Compound & Symmetry & Case & Theory & Averaged surface energy E$_{surf}$ [J m⁻²] & Directionally averaged mean tensile surface stress f [N/m] \\
\hline
Fe$_5$SiB$_2$ (001) surface & I4/mcm, #140 & terminated by Si over 2 Fe and, on the other side, terminated by 2 Fe over FeB$_2$ & r²SCAN & 2.40 & 2.2 \\